Simulation summary

Be₄WO₇ (F4̄3m, cubic), temperature: 300 by r²SCAN -> maximum directional lattice thermal conductivity at room temperature from the Boltzmann transport equation with r2SCAN 43.21 W m-1 K-1, isotopically pure average lattice thermal conductivity at room temperature (r2SCAN, BTE) 44.09 W m-1 K-1, 4ph scattering rate Γ_4ph normalised by the total rate for heat-carrying modes at room temperature (BTE with r2SCAN force constants) 3.2 %, phonon mean free path at which the normalized cumulative κ_L reaches 0.5 (BTE with r2SCAN, T = 300 K) 160.3 nm, κ_ph,a (300 K, r2SCAN BTE) 43.21 W m-1 K-1, κ_L along b at room temperature (r2SCAN, phonon BTE) 43.21 W m-1 K-1
Cs₂SrPbBr₆ (P4/mmm, tetragonal) by r2SCAN+rVV10 -> DOS effective mass m_d* of the conduction band 1.4 m_0, N_c at room temperature 4.2e+19 cm⁻³, energy separation between the two lowest conduction bands 0.00 eV, hole effective mass m_p* 0.28 m_0, hole density-of-states effective mass 0.38 m_0, hole effective density of states (Nv) at room temperature 5.8e+18 cm⁻³
MgIn2O4 (P4122) by r²SCAN -> phonon cutoff frequency 672 1/cm, maximum ω_LO(Γ) 669 1/cm, phonon band center 346 1/cm, Debye temperature Θ_D based on the mean phonon frequency ⟨ω⟩ 663 K, width of the widest forbidden frequency range between phonon bands 23 1/cm, vibrational zero-point energy 64.3 meV atom⁻¹
Ga₅Sb₃Se₃ (Pmm2, orthorhombic), on the lattice of Al5Sb3Se3 by PBE0 -> theoretical band gap 1.37 eV
Ta₂Rh₅Ga (Pbam, orthorhombic) by r2SCAN, from the Fermi surface -> average unscreened plasma frequency 1.70 eV
HgNi₂O₃ (R3̄m, rhombohedral), start: HSE06 by spin-polarised G0W0@HSE06 (with r2SCAN+U's spin-orbit coupling added) -> QP band gap E_g (G0W0/HSE06, with SOC) 1.89 eV, splitting between majority- and minority-spin CBMs (HSE06-based G0W0, SOC included) 0.00 eV, separation between the CBM and the lowest empty d state in spin-orbit-corrected one-shot GW starting from HSE06 3.39 eV
Nb4Fe3Si5 (Amm2) by r²SCAN -> net magnetic moment μ 0.00 μ_B/atom
Mg5Rh2Ag (Pbam) by r²SCAN -> ε′(633 nm) -2.9, Im(ε) at 633 nm 13